Compound & Space group & System & Theory & Remark & Lattice thermal conductivity along b at 300 K by the Boltzmann equation in a learned potential [W/(m K)] & Lattice thermal conductivity along c at 300 K by the Boltzmann equation in a learned potential [W/(m K)] \\
\hline
Sr$_{3}$Mg$_{3}$Mn$_{2}$Pt$_{4}$O$_{18}$ & C2/m & temperature: 300 & Boltzmann equation in PET-OMat, on a structure that the potential relaxed and DFT didn't & without scattering by spins & 8.24 & 1.84 \\